Computed values

Formula, Symmetry, Case, Theory, Result
Ag2MgGeO4, I-4, holes, HSE06 + spin-orbit coupling, Seebeck coefficient S at T = 600 K and doping concentration 1e+18 cm⁻³ 814 μV/K; Seebeck coefficient S at T = 600 K and doping concentration 1e+19 cm⁻³ 616 μV/K; Seebeck coefficient S at T = 600 K and doping concentration 1e+20 cm⁻³ 418 μV/K; Seebeck coefficient S at T = 600 K and doping concentration 1e+21 cm⁻³ 218 μV/K
RbCa23Zr3TaO32, "Cm, monoclinic", -, r2SCAN0, computed Eg 6.64 eV